{"compound": "Pt10LaCaSb2", "space_group": "#148", "system": "121Sb nuclear gamma resonance (NGR) spectrum", "method": "r2SCAN", "δ(Sb) relative to InSb [mm/s]": 0.67, "signed quadrupole coupling constant (QCC) of Sb [mm/s]": 10.85, "electric field gradient Vzz at Sb [×10²¹ V/m²]": -24.8, "EFG asymmetry parameter η at the Sb site": 0.00}
{"compound": "Rb2EuMgSb2", "space_group": "P-4m2", "system": "121Sb Mössbauer spectrum", "method": "r²SCAN+rVV10", "δ(Sb) relative to InSb [mm/s]": 0.94, "signed quadrupole coupling constant (QCC) of Sb [mm/s]": 9.38, "electric field gradient Vzz at Sb [×10²¹ V/m²]": -21.4, "EFG asymmetry parameter η at the Sb site": 0.68}
{"compound": "SnPt2BaSb", "space_group": "#129", "system": "121Sb nuclear gamma resonance (NGR) spectrum", "method": "r2SCAN", "δ(Sb) relative to InSb [mm/s]": 1.02, "signed quadrupole coupling constant (QCC) of Sb [mm/s]": -1.32, "electric field gradient Vzz at Sb [×10²¹ V/m²]": 3.00, "EFG asymmetry parameter η at the Sb site": 0.00}
{"compound": "Mg5Rh6Sb", "space_group": "Immm", "system": "121Sb Mössbauer spectrum", "method": "r2SCAN", "δ(Sb) relative to InSb [mm/s]": 3.51, "signed quadrupole coupling constant (QCC) of Sb [mm/s]": 0.95, "electric field gradient Vzz at Sb [×10²¹ V/m²]": -2.16, "EFG asymmetry parameter η at the Sb site": 0.27}
{"compound": "Pb6Sb2AsI3", "space_group": "C2/m", "system": "121Sb Mössbauer spectrum", "method": "r²SCAN+rVV10", "δ(Sb) relative to InSb [mm/s]": 0.15, "signed quadrupole coupling constant (QCC) of Sb [mm/s]": 3.26, "electric field gradient Vzz at Sb [×10²¹ V/m²]": -7.45, "EFG asymmetry parameter η at the Sb site": 0.01}
{"compound": "La2SbS5Br", "space_group": "#62", "system": "121Sb nuclear gamma resonance (NGR) spectrum", "method": "r2SCAN", "δ(Sb) relative to InSb [mm/s]": -4.21, "signed quadrupole coupling constant (QCC) of Sb [mm/s]": 12.27, "electric field gradient Vzz at Sb [×10²¹ V/m²]": -28.0, "EFG asymmetry parameter η at the Sb site": 0.77}
{"compound": "SbSI", "space_group": "#62", "system": "121Sb nuclear gamma resonance (NGR) spectrum", "method": "r²SCAN+rVV10", "δ(Sb) relative to InSb [mm/s]": -6.88, "signed quadrupole coupling constant (QCC) of Sb [mm/s]": 7.43, "electric field gradient Vzz at Sb [×10²¹ V/m²]": -17.0, "EFG asymmetry parameter η at the Sb site": 0.16}
{"compound": "AlBa6Sb2", "space_group": "#189", "system": "121Sb nuclear gamma resonance (NGR) spectrum", "method": "r²SCAN+rVV10", "δ(Sb) relative to InSb [mm/s]": 1.12, "signed quadrupole coupling constant (QCC) of Sb [mm/s]": -1.50, "electric field gradient Vzz at Sb [×10²¹ V/m²]": 3.42, "EFG asymmetry parameter η at the Sb site": 0.00}